formula  symmetry  functional  result
half-Heusler TiNiGe  -  GGA-PBE  cell volume 181.7 Å³; number of formula units Z 4; volume per atom 15.14 Å³
ordered MnRhSb0.5As1.5  Pm, no. 6  GGA-PBE  unit cell volume (8 atoms) 127.2 Å³
Pd3InSnS2  R-3m, no. 166  r²SCAN  unit cell volume (hexagonal axes) 400.3 Å³; number of atoms in the cell 21
NbMoCo6  P-6m2, no. 187  MACE-MPA-0 (machine-learned potential)  volume of the conventional unit cell (8 atoms) 94.98 Å³
Mg2Ni3O8  P6_3mc, no. 186  PET-OMAD-S (machine-learned potential)  unit-cell volume (26 atoms) 254.5 Å³; volume per atom 9.790 Å³
RhAl3  P6_3/mmc, no. 194  SevenNet-l3i5 (machine-learned potential)  unit cell volume (8 atoms) 123.7 Å³
Ba2SrS3  P-3m1, no. 164  r²SCAN  conventional cell volume (Z = 1) 187.3 Å³; volume per atom 31.22 Å³
RhZn2Al6  P-62m, no. 189  r²SCAN  volume of the conventional unit cell 137.4 Å³; number of formula units Z 1
FeCo5Zn2  I4/mmm, no. 139  r²SCAN  conventional cell volume (16 atoms) 185.5 Å³
MnFe2Pt3Ni6  Pmm2  GGA-PBEsol  conventional cell volume (Z = 1) 144.0 Å³
AlPaGeO6  P-31c, no. 163  r²SCAN  unit cell volume 198.4 Å³; number of atoms in the cell 18
MgZn2-type KAg2  -  r²SCAN  conventional cell volume 289.1 Å³; number of atoms in the cell 12; volume per atom 24.09 Å³